DFT results

At the r²SCAN+rVV10 level, EuMgRb2Sb2 (P-4m2, no. 115) shows a formation energy of -0.82 eV/atom.
At the DFT-HSE06 level, B2Bi2O7Zn (Pba2, no. 32) shows a formation energy of -1.82 eV/atom.